PBEsol gives HfV2N (Cmmm) a volume of 12.8 Å³/atom.
r2SCAN+U predicts that LaMgCrSnO6 (Pc) has an effective density of valence states at 300 K of 9.6e+19 per cm³, a distance to the next valence band of its spin of 0.00 eV and a distance to the valence top of the other spin of 1.23 eV.
r2SCAN shifted to the HSE06 gap+SOC predicts that Sr4Bi3F17 (P1) has a refractive index at long wavelengths of 1.69, an electronic permittivity of 2.86, a refractive index at 589 nm of 1.72, a birefringence at long wavelengths of 0.004, a birefringence at 589 nm of 0.005 and a Abbe number of 40.
r2SCAN+rVV10 shifted to the HSE06 gap predicts that C14H18Cl4 (P21/c) has a refractive index at long wavelengths of 1.71, an electronic permittivity of 2.94, a refractive index at 589 nm of 1.74, a birefringence at long wavelengths of 0.070, a birefringence at 589 nm of 0.081 and a Abbe number of 36.
r2SCAN+rVV10 gives Fe (110)/perovskite CaSnO3 (001), lattice match 2 a shortest distance across of 1.90 Å and an interface dipole of 1.63 eV.
r2SCAN+rVV10 with HSE06 band edges predicts that substitutional tin on the indium site (SnIn) in InAl2As3 (Cc) has an emission width at 300 K (hole capture at charge 0) of 0.25 eV.
r2SCAN with HSE06 band edges predicts that N on Se's site in ZnGa2Se4 (P-42m) (remark: further charges may be stable) has a unpaired electrons (charge 0) of 1 and a unpaired electrons (charge -1) of 0.00.
r2SCAN predicts that CaCrFeC2 (I-4m2) has a volume of 12.5 Å³/atom.
HSE06 predicts that Cd3In3As2PSe3 (Cm) has a calculated band gap of 0.93 eV.
r2SCAN+rVV10 with HSE06 band edges predicts that As2Te3 (001) deposited on CdP2 (100) has a valence offset (film less substrate) of 0.25 eV and a conduction offset (film less substrate) of -1.20 eV.
r2SCAN predicts that MgPd6Au2 (C2/m) has a states at the Fermi level per eV per atom of its element (Pd 4d) of 1.03 and a states at the Fermi level per eV per atom of its element (Au 5d) of 0.22.
r2SCAN+rVV10 gives MnZrSe3 (P-31m) a largest atomic moment of 4.30 μB, a magnetisation of 0.00 T and a lead of parallel spins over the best other order of -89 meV per magnetic atom.
r2SCAN gives MgZrN2 (Pnma) (for T = 600 K) a frequency below which heat is carried in 100 nm grains (50%) of 105 cm-1 and a frequency below which heat is carried in 100 nm grains (90%) of 280 cm-1.
r2SCAN+rVV10 predicts that MnTa3Se8 (Imm2) has a nearest neighbours (Mn–Se) of 2.49 Å and a nearest neighbours (Ta–Se) of 2.55 Å.
r2SCAN gives SnGe2Si (I-42d) a volume of 24.6 Å³/atom.
r2SCAN gives the (103) LaMgPdGe2 surface (I-4m2) (terminated by a half layer of Mg, with Ge beneath and, on the other side, terminated by a half layer of Mg, with Pd beneath) a mean surface energy of 1.12 J/m² and a mean tensile surface stress averaged over directions of 1.2 N/m.
r2SCAN predicts that CaIrAs (P213) has a volume of 21.6 Å³/atom.
r2SCAN+rVV10 gives BaMg2Sb2 (0001)/ZnTe (111)A, lattice match 3 a work of separation of 0.630 J/m², a shortest distance across of 2.64 Å and an interface dipole of -0.806 eV.
r2SCAN gives AgCu2SbTe4 (I-42m) (P = 2 GPa) a volume of 28.5 Å³/atom.
a calculation of effective masses (r2SCAN on HSE06's structure, without spin-orbit coupling) predicts that MgBeSi2N4 (Pc) has a density-of-states mass of the electrons of 0.50 mₑ, a density-of-states mass of the holes of 1.83 mₑ, a mean hole mass of 1.61 mₑ, an electrons' least distance to the next band, among the states near their edge of 0.52 eV, an electron mass in the lightest direction of 0.46 mₑ and an electron mass in the heaviest direction of 0.59 mₑ.
r2SCAN gives Sr4YIn5 (P4/mmm) a states at the Fermi level per eV per atom of its element (Sr 4d) of 0.35, a states at the Fermi level per eV per atom of its element (Y 4d) of 0.74, a states at the Fermi level per eV per atom of its element (In 5s) of 0.046 and a states at the Fermi level per eV per atom of its element (In 5p) of 0.48.
rVV10 predicts that TiNb2WSe8 (Pmm2) has a density of states within about 0.4 eV of the Fermi level of 0.533 states/eV per atom, a spin polarisation near the Fermi level of 11.00 % and a largest spin moment on one atom of 0.428 μB.
an optimally tuned hybrid (PBE-based) gives ZnGaON (Pmc21) a tuned share of exact exchange at short range of 22.8 % and a spread of the Wannier function that it's tuned on of 1.47 Å².
r2SCAN+rVV10 predicts that Mg(H2PO4)2·4H2O (P-1) has a field gradient Vzz (Mg) of 0.53 ×10²¹ V/m², a field gradient's asymmetry (Mg) of 0.24, a quadrupole coupling size (Mg) of 2.55 MHz and a highest NQR line (Mg) of 0.755 MHz.
vdW-DF3-opt2 gives PbSnS2 (Cm) an exfoliation energy of 31.8 meV/Å².
HSE06 gives LuGaO3 (P63cm) a calculated band gap of 4.60 eV.
r2SCAN gives V6W5Ge (Immm) a field gradient Vzz (Ge) of 1.65 ×10²¹ V/m², a field gradient's asymmetry (Ge) of 0.62, a quadrupole coupling size (Ge) of 7.80 MHz and a highest NQR line (Ge) of 1.26 MHz.
GW (G0W0@PBE) gives Ba2TlPCl2 (P-6m2) ((0001) plane strained biaxially by +4.5%) a calculated band gap of 1.17 eV.
r2SCAN gives Li2AgSn (Fm-3m) (remark: metallic, and in good metals electrons carry most of the heat) a bulk over shear modulus of 2.43, a longitudinal sound speed of 3.48 km/s, a transverse sound speed of 1.79 km/s, a mean sound speed of 2.01 km/s, a Debye temperature of 232 K and a minimum lattice thermal conductivity of 0.59 W/(m K).
r2SCAN and r2SCAN+rVV10 predicts that BaAu2GeSe2S2 (C2) (remark: signs depend on the cell's orientation) has a Pockels coefficient (r61) of 4.89 pm/V, a Pockels coefficient (r63) of -4.20 pm/V, a Pockels coefficient (r43) of -4.11 pm/V, a Pockels coefficient (r32) of -1.83 pm/V, a Pockels coefficient (r22) of 1.69 pm/V and a Pockels coefficient (r52) of -1.47 pm/V.
r2SCAN gives the (10-10) Zr6RuTe2 surface (P-62m) (Zr-terminated, with Te beneath) a tensile surface stress averaged over directions of -0.1 N/m.
HSE06 predicts that MgZn3W4O16 (P2) has a calculated band gap with spin-orbit coupling of 4.48 eV.